{"formula": "ZnIr2S4", "sg": "Fd-3m", "case": "electrons", "xc": "HSE06 + SOC", "thermoelectric power (TEP) at 900 K with doping of 1e+18 per cubic centimetre [uV/K]": -743, "thermoelectric power (TEP) at 900 K with doping of 1e+19 per cubic centimetre [uV/K]": -545, "thermoelectric power (TEP) at 900 K with doping of 1e+20 per cubic centimetre [uV/K]": -349, "thermoelectric power (TEP) at 900 K with doping of 1e+21 per cubic centimetre [uV/K]": -171}
{"formula": "Na₃Al(BO₃)₂", "sg": "P3̄m1", "xc": "DFT-r2SCAN", "electron band mass [m_e]": 0.55}
{"formula": "SrYPt₂As₂", "sg": "P6₃/mmc", "xc": "DFT-r2SCAN", "ħω_p (intraband, unscreened) [eV]": 3.89, "minimum principal-axis bare plasma energy ħω_p,min [eV]": 1.41, "energy of the lowest plasmon mode [eV]": 14.18, "plasmonic quality factor −ε1/ε2 at 633 nm": 0.12, "solar-weighted absorptance of an optically thick sample [%]": 52, "fraction of daylight transmitted by a 10-nm-thick film [%]": 47}
{"formula": "monoclinic hafnium dioxide", "case": "Al at the Hf position neighboring Ba at the Hf position", "xc": "DFT-r2SCAN", "remark": "the host may rearrange around Al_Hf–Ba_Hf(-1); the host may rearrange around Ba_Hf(0)", "binding energy (positive = bound) for (Al_{Hf}–Ba_{Hf})⁻¹ from Al_{Hf}⁻¹ + Ba_{Hf}⁰ [eV]": 2.03}
{"formula": "Cs2Te3", "sg": "Cmc21", "xc": "r2SCAN + SOC", "remark": "The undoped crystal's own electrons and holes change the coefficient by 10 μV/K or more up to 10¹⁸ per cm³ at 600 K and up to 10¹⁹ at 900 K, and the second set's often at heavier doping and lower temperature too. Those values, of which some even have their sign reversed, hang on the gap, and on giving electrons and holes the same relaxation time. r2SCAN usually makes a gap too narrow. HSE06 gives these bands a gap of 1.08 eV", "intrinsic electrical conductivity divided by the relaxation time at 600 K [×10¹⁸ per Ω m s]": 0.011, "intrinsic electrical conductivity divided by the relaxation time at 900 K [×10¹⁸ per Ω m s]": 0.20}
{"formula": "La2NF", "sg": "R-3m", "xc": "DFT-r2SCAN", "orbital-resolved DOS at EF for La 5d (eV⁻¹ per La atom)": 0.46, "orbital-resolved DOS at EF for La 4f (eV⁻¹ per La atom)": 0.11, "orbital-resolved DOS at EF for N 2p (eV⁻¹ per N atom)": 0.034, "orbital-resolved DOS at EF for F 2p (eV⁻¹ per F atom)": 0.022}
{"formula": "Y₇Au₃", "sg": "P6₃mc", "xc": "DFT-r2SCAN", "total ms (with SOC) [μB per formula unit]": 2.29}
{"formula": "Ca₃BiSb", "sg": "Pmmn", "case": "electrons in the conduction band", "xc": "r2SCAN + SOC", "remark": "The undoped crystal's own electrons and holes change the coefficient by 10 μV/K or more up to 10¹⁸ per cm³ at 600 K and up to 10¹⁹ at 900 K, and the second set's often at heavier doping and lower temperature too. Those values hang on the gap, and on giving electrons and holes the same relaxation time. r2SCAN usually makes a gap too narrow", "thermoelectric power (TEP) at 300 K with doping of 1e+18 per cubic centimetre [uV/K]": -597, "thermoelectric power (TEP) at 300 K with doping of 1e+19 per cubic centimetre [uV/K]": -400, "thermoelectric power (TEP) at 300 K with doping of 1e+20 per cubic centimetre [uV/K]": -207, "thermoelectric power (TEP) at 300 K with doping of 1e+21 per cubic centimetre [uV/K]": -51}
{"formula": "CoSbS (cobalt sulfoantimonide)", "sg": "P2₁3", "xc": "DFT-r2SCAN", "remark": "signs depend on the cell's orientation", "piezoelectric charge constant (d14) [pC/N]": -1.2}
{"formula": "Cs₅BiMo₄O₁₆", "sg": "C2/c", "case": "O monovacancy, Wyckoff position 8f (0.0, 0.08, 0.58)", "xc": "r2SCAN with HSE06 band edges", "remark": "further charges may be stable", "0–0 transition energy for hole capture starting from charge state +1 [eV]": 3.03, "lattice reorganization energy λ (h⁺ capture, initial q = +1) [eV]": 1.08, "average phonon energy for hole capture in charge state +1 [meV]": 68, "crossing-point barrier for nonradiative multiphonon hole capture by the center in charge state +1 [eV]": 0.88, "luminescence band maximum for radiative capture of a hole by the defect with charge +1 [eV]": 1.95, "300 K emission peak width (FWHM) for capture of a VBM hole by the +1 charge state [eV]": 0.69}
{"formula": "Ba₄TiRu₃O₁₂", "sg": "R3̄m", "case": "(011̄2)-oriented surface, outermost layer BaO, subsurface BaO₂", "xc": "DFT-r2SCAN", "vertical relaxation of surface oxygen (negative towards the centre of the slab) [Å]": -0.13, "vertical relaxation of surface barium (negative towards the centre of the slab) [Å]": -0.18}
{"formula": "chalcopyrite cadmium tin diphosphide", "sg": "I4̄2d", "case": "P interstitial", "xc": "r2SCAN+rVV10 with HSE06 band edges", "0–0 transition energy for hole capture starting from charge state 0 [eV]": 0.90, "lattice reorganization energy λ (h⁺ capture, initial q = 0) [eV]": 0.66}
{"formula": "AgSiF₆", "sg": "P1̄", "xc": "DFT-r2SCAN", "silver 4d occupation number per atom": 9.3, "centre of gravity of the occupied Ag 4d states with respect to the top of the valence band [eV]": -2.02, "silicon 3p occupation number per atom": 0.6, "centre of gravity of the occupied Si 3p states with respect to the top of the valence band [eV]": -5.31, "fluorine 2p occupation number per atom": 5.6, "centre of gravity of the occupied F 2p states with respect to the top of the valence band [eV]": -3.17}
{"formula": "ordered Sn₀.₂Ge₀.₇Si₀.₁", "sg": "Cm", "xc": "N12", "remark": "doubtful: it includes the strain energy of another functional's geometry", "enthalpy of formation [eV/atom]": 0.05}
{"formula": "ordered ZrGa₀.₅Al₂.₅", "sg": "Pbam", "xc": "DFT-r2SCAN", "ε″ (interband, 0.5 eV)": 49, "ε″ (interband, 0.75 eV)": 34, "ε″ (interband, 1 eV)": 21, "ε″ (interband, 1.25 eV)": 17, "ε″ (interband, 1.5 eV)": 13, "ε″ (interband, 2 eV)": 12}
{"formula": "Au₁₃Ga₂", "sg": "P1̄", "xc": "DFT-r2SCAN", "gold 5d occupation number per atom": 9.7, "centroid of the occupied Au 5d PDOS (EF = 0) [eV]": -4.37, "gallium 4s occupation number per atom": 1.4, "centroid of the occupied Ga 4s PDOS (EF = 0) [eV]": -6.83, "gallium 4p occupation number per atom": 2.4, "centroid of the occupied Ga 4p PDOS (EF = 0) [eV]": -4.32}